First-principles data

Q: What does HSE06+D3 give for P4O6 in P21/m?
A: The unit cell volume (20 atoms) is 298.8 Å³.

Q: What does LDA give for ScInGa2O6 in R3?
A: The unit cell volume (hexagonal axes) is 318.5 Å³ and the number of formula units Z is 3.